{"compound": "TlEr₂Cu₃S₅", "space_group": "Cmcm", "method": "DFT (r2SCAN)", "B_0 [GPa]": 65}
{"compound": "Cu₂RhF₆", "space_group": "Pnnm", "system": "T/K = 300", "method": "DFT (r2SCAN)", "phonon thermal conductivity [W/m·K]": 2.3, "lattice thermal conductivity κ_l in the absence of isotopic disorder [W/m·K]": 2.3, "lattice thermal conductivity at a grain size of 100 nm [W/m·K]": 1.9, "phonon thermal diffusivity D_ph [mm²/s]": 0.83, "isochoric volumetric heat capacity [MJ/(m³ K)]": 2.79, "mode-heat-capacity-weighted average anharmonic linewidth as a percentage of frequency": 5.6}
{"compound": "CsMgRhCl6", "space_group": "P312", "method": "GW (G0W0@HSE06)", "calculated minimum vertical band gap [eV]": 5.095}
{"compound": "CdInAsS", "space_group": "R3m", "method": "PET-MAD-S 1.6 (machine-learned potential)", "cell volume per atom [Å³/atom]": 27.0}